FeInVF₆ (C2) by hybrid DFT (HSE06) → computed least direct gap 2.55 eV
Sr2Zn(BO3)2 (C2/m) by hybrid DFT (HSE06) → computed least direct gap 5.83 eV, computed band gap with spin-orbit coupling 5.83 eV